Computed values

Within MACE-MPA-0 (machine-learned potential), Pt₂Au₃Ag₂ in C2/m, #12 is found to have a unit-cell volume of 240.8 Å³, a number of atoms in the cell of 14 and a volume per atom of 17.20 Å³.
Ta₅NbSi₄ in P4/m, #83 was studied in optB88-vdW, where its unit cell volume (10 atoms) equals 159.5 Å³.